tetragonal Ta5Cu4Ge4 (space group I4/m)
functional: DFT-r2SCAN
elastic stiffness constant C11: 292 GPa
elastic stiffness constant C12: 155 GPa
elastic stiffness constant C13: 143 GPa
elastic stiffness constant C33: 291 GPa
elastic stiffness constant C44: 117 GPa
elastic stiffness constant C66: 95.3 GPa

orthorhombic VCoNi6 (space group Amm2)
functional: DFT-r2SCAN
elastic stiffness constant C44: 146 GPa
elastic stiffness constant C55: 155 GPa
elastic stiffness constant C66: 145 GPa

tetragonal LaRh2SbP (space group P4/nmm)
functional: DFT-r2SCAN
elastic stiffness constant C11: 226 GPa
elastic stiffness constant C12: 86.6 GPa
elastic stiffness constant C13: 99.2 GPa
elastic stiffness constant C33: 214 GPa
elastic stiffness constant C44: 63.6 GPa
elastic stiffness constant C66: 56.9 GPa

orthorhombic Y3Au2Zn2Si4 (space group Immm)
functional: DFT-r2SCAN
elastic stiffness constant C11: 152 GPa
elastic stiffness constant C12: 60.4 GPa
elastic stiffness constant C13: 54.7 GPa
elastic stiffness constant C22: 199 GPa
elastic stiffness constant C23: 83.3 GPa
elastic stiffness constant C33: 210 GPa

triclinic C14H11N3S2 (space group P-1)
functional: r2SCAN+rVV10
elastic stiffness constant C44: 8.4 GPa
elastic stiffness constant C55: 2.0 GPa
elastic stiffness constant C66: 7.7 GPa
elastic stiffness constant C14: -1.4 GPa
elastic stiffness constant C15: 0.8 GPa
elastic stiffness constant C16: -0.6 GPa

orthorhombic BaAu3Al2 (space group Cmcm)
functional: DFT-r2SCAN
elastic stiffness constant C11: 120 GPa
elastic stiffness constant C12: 76.0 GPa
elastic stiffness constant C13: 53.8 GPa
elastic stiffness constant C22: 105 GPa
elastic stiffness constant C23: 59.9 GPa
elastic stiffness constant C33: 123 GPa

orthorhombic CoPS (space group Pmn2_1)
functional: DFT-r2SCAN
elastic stiffness constant C44: 148 GPa
elastic stiffness constant C55: 96.2 GPa
elastic stiffness constant C66: 149 GPa

Ba6IrCu (space group R-3)
functional: DFT-r2SCAN
elastic stiffness constant C15: -1.4 GPa

triclinic Ag6AuF12 (space group P-1)
functional: DFT-r2SCAN
elastic stiffness constant C24: -2.9 GPa
elastic stiffness constant C25: 2.9 GPa
elastic stiffness constant C26: 2.8 GPa
elastic stiffness constant C34: 4.0 GPa
elastic stiffness constant C35: -0.1 GPa

C7H14AgF3O3S4Si (space group P21)
functional: r2SCAN+rVV10
elastic stiffness constant C46: 0.5 GPa

LaIr2Zn5 (space group Immm)
functional: DFT-r2SCAN
elastic stiffness constant C11: 123 GPa
elastic stiffness constant C12: 56.7 GPa
elastic stiffness constant C13: 49.9 GPa
elastic stiffness constant C22: 139 GPa
elastic stiffness constant C23: 42.4 GPa
elastic stiffness constant C33: 127 GPa

orthorhombic GaZr6N4 (space group Cmcm)
functional: DFT-r2SCAN
elastic stiffness constant C11: 302 GPa
elastic stiffness constant C12: 140 GPa
elastic stiffness constant C13: 137 GPa
elastic stiffness constant C22: 310 GPa
elastic stiffness constant C23: 129 GPa
elastic stiffness constant C33: 321 GPa

rhombohedral Ti2V3Fe (space group R-3m)
functional: DFT-r2SCAN
elastic stiffness constant C11: 248 GPa
elastic stiffness constant C12: 123 GPa
elastic stiffness constant C13: 140 GPa
elastic stiffness constant C33: 232 GPa
elastic stiffness constant C44: 74.6 GPa
elastic stiffness constant C14: 11.1 GPa

triclinic C9H10O4 (space group P1)
functional: r2SCAN+rVV10
elastic stiffness constant C24: -1.1 GPa
elastic stiffness constant C25: 2.5 GPa
elastic stiffness constant C26: -3.2 GPa
elastic stiffness constant C34: -0.8 GPa
elastic stiffness constant C35: 26.3 GPa
elastic stiffness constant C36: 0.5 GPa

tetragonal Y2AgAu2 (space group P4/mbm)
functional: DFT-r2SCAN
elastic stiffness constant C11: 112 GPa
elastic stiffness constant C12: 80.5 GPa
elastic stiffness constant C13: 73.7 GPa
elastic stiffness constant C33: 113 GPa
elastic stiffness constant C44: 30.3 GPa
elastic stiffness constant C66: 31.5 GPa

monoclinic IrS2 (space group C2/m)
functional: DFT-r2SCAN
elastic stiffness constant C44: 72.4 GPa
elastic stiffness constant C55: 89.3 GPa
elastic stiffness constant C66: 76.4 GPa
elastic stiffness constant C15: 13.7 GPa
elastic stiffness constant C25: -2.3 GPa
elastic stiffness constant C35: 31.5 GPa

monoclinic SrVN2 (space group P2_1/c)
functional: DFT-r2SCAN
elastic stiffness constant C46: -1.4 GPa

orthorhombic K2CuVS4 (space group Fddd)
functional: r2SCAN+rVV10
elastic stiffness constant C11: 95.4 GPa
elastic stiffness constant C12: 17.8 GPa
elastic stiffness constant C13: 13.6 GPa
elastic stiffness constant C22: 37.1 GPa
elastic stiffness constant C23: 12.5 GPa
elastic stiffness constant C33: 39.8 GPa

monoclinic BaSrGeO4 (space group P2_1/m)
functional: DFT-r2SCAN
elastic stiffness constant C46: -6.1 GPa

monoclinic Cs2PbThS4 (space group P2/m)
functional: r2SCAN+rVV10
elastic stiffness constant C44: 23.5 GPa
elastic stiffness constant C55: 21.8 GPa
elastic stiffness constant C66: 24.1 GPa
elastic stiffness constant C15: -8.4 GPa
elastic stiffness constant C25: 10.1 GPa
elastic stiffness constant C35: -0.6 GPa

monoclinic PdSnSb (space group P2_1/c)
functional: DFT-r2SCAN
elastic stiffness constant C46: 0.4 GPa

monoclinic Nb3S4 (space group C2/m)
functional: DFT-r2SCAN
elastic stiffness constant C46: 18.3 GPa

monoclinic Y4ZnSeS2 (space group P2/m)
functional: DFT-r2SCAN
elastic stiffness constant C11: 130 GPa
elastic stiffness constant C12: 42.4 GPa
elastic stiffness constant C13: 55.0 GPa
elastic stiffness constant C22: 140 GPa
elastic stiffness constant C23: 60.4 GPa
elastic stiffness constant C33: 119 GPa

tetragonal Sr5InGe2 (space group I4/mcm)
functional: DFT-r2SCAN
elastic stiffness constant C11: 58.8 GPa
elastic stiffness constant C12: 17.8 GPa
elastic stiffness constant C13: 17.6 GPa
elastic stiffness constant C33: 45.3 GPa
elastic stiffness constant C44: 17.6 GPa
elastic stiffness constant C66: 29.6 GPa